HSE06 predicts that a F-for-O substitution in a-La18.18Hf18.18O63.64 (at.%) (mean over sites, Fermi level at the valence band's top, against F2 molecules and O2 molecules) (remark: this method failed its lab check; a learned potential made the glass; the carrier often lies away from the defect) has a formation energy (charge 0) of 0.67 eV and a formation energy (charge -1) of 5.21 eV.
RPA+ on r²SCAN's orbitals gives a neutral missing O atom in α-quartz GeO2 (neutral) (remark: this method missed its lab check) a formation energy (against half a free O2 molecule) of 3.59 eV.
r²SCAN gives a N-for-O substitution in a-La40O60 (at.%) (mean over sites, Fermi level at the valence band's top, against N2 molecules and O2 molecules) (remark: the same calculation in HSE06 failed its lab check; a learned potential made the glass) a formation energy (charge +1) of 3.76 eV, a formation energy (charge 0) of 5.47 eV and a formation energy (charge -1) of 6.78 eV.
r²SCAN predicts that a Ta-for-Al substitution in a-Al40O60 (at.%) (mean over sites, Fermi level at the valence band's top, against bcc Ta and fcc Al) (remark: the same calculation in HSE06 failed its lab check; a learned potential made the glass) has a formation energy (charge +2) of -1.42 eV, a formation energy (charge +1) of 1.01 eV, a formation energy (charge 0) of 4.24 eV and a formation energy (charge -1) of 8.05 eV.
r²SCAN predicts that a Te-for-Si substitution in a-Si36.36N18.18O45.45 (at.%) (mean over sites, Fermi level at the valence band's top, against trigonal Te and Si) (remark: the same calculation in HSE06 failed its lab check in oxides; a learned potential made the glass) has a formation energy (charge +2) of 7.62 eV, a formation energy (charge +1) of 6.59 eV, a formation energy (charge 0) of 6.55 eV and a formation energy (charge -1) of 9.63 eV.